First-principles data

Task: estimate the r2SCAN meta-GGA result for BiRh3Ca2 (R-3m, rhombohedral).
Answer: total spin moment 0.00 μB per formula unit

Q: What does r²SCAN+rVV10 give for RuNa2ONCl5 (Pmn2_1, orthorhombic)?
A: The total spin moment is 0.00 μB per formula unit.

Q: What does WC give for hexagonal Fe3Ge?
A: The total spin moment is 6.02 μB per formula unit.

Q: What does r2SCAN meta-GGA give for AgLaF4 (P-6, hexagonal)?
A: The total spin moment is 0.00 μB per formula unit.

Q: What does r²SCAN+rVV10 give for SnSb2O7 (Pnma)?
A: The total spin moment is 0.00 μB per formula unit.

Q: What does r2SCAN meta-GGA give for Fe3Mg2LiTe6 (P-31m, trigonal)?
A: The total spin moment is 0.00 μB per formula unit.

Task: estimate the HLE17 result for MoCo (Pm-3m, cubic) (remark: not the ground state).
Answer: total spin moment 2.75 μB per formula unit

Q: What does r²SCAN+U give for TcTiMn2O6 (Pc, monoclinic)?
A: The total spin moment is 0.00 μB per formula unit.

Task: estimate the r²SCAN+rVV10 result for EuNaFr2I6 (Fm-3m, cubic).
Answer: total spin moment 6.01 μB per formula unit

Task: estimate the r2SCAN meta-GGA result for Al4Eu (I4/mmm, tetragonal).
Answer: total spin moment 7.02 μB per formula unit

Task: estimate the r²SCAN+rVV10 result for WTiS2Te2 (P-6m2, hexagonal).
Answer: total spin moment 0.13 μB per formula unit

Task: estimate the HSE06 hybrid DFT result for FeCaBa2Se6 (C2/m, monoclinic) (remark: another spin order may be lower).
Answer: total spin moment 4.0 μB per formula unit

Q: What does HSE06 hybrid DFT give for GaLa3Te2 (C2/m, monoclinic)?
A: The total spin moment is 0.00 μB per formula unit.

Q: What does DFT (PBEsol) give for TaVTe8 (P422)?
A: The total spin moment is 0.43 μB per formula unit.

Q: What does r²SCANh give for BaMn2As2 (barium manganese arsenide) (I4/mmm, tetragonal) (remark: in its own antiferromagnetic order)?
A: The total spin moment is 0.00 μB per formula unit.

Q: What does r²SCAN+rVV10 give for AlCo6Ni (P4/mmm, tetragonal) (remark: another spin order may be lower)?
A: The total spin moment is 10.98 μB per formula unit.